{"compound": "ZnMg3O4", "space_group": "Pmmm", "system": "at 600 K", "method": "r²SCAN", "lattice thermal conductivity [W/(m K)]": 9.0, "isotopically pure lattice thermal conductivity [W/(m K)]": 9.1, "lattice thermal conductivity in 100 nm grains [W/(m K)]": 5.8, "lattice thermal diffusivity [mm²/s]": 2.2, "isochoric heat capacity [MJ/(m³ K)]": 4.10, "heat capacity weighted anharmonic linewidth percent of frequency": 3.8}